Crystal & Space group & System & Functional & Calculated band gap of the band structure used [eV] \\
\hline
orthorhombic AgRbO$_2$ & Cmcm & temperature: 300, carriers: electrons, doping: 19 & r2SCAN's bands with HSE06's correction to the gap (without spin-orbit coupling) & 2.75 \\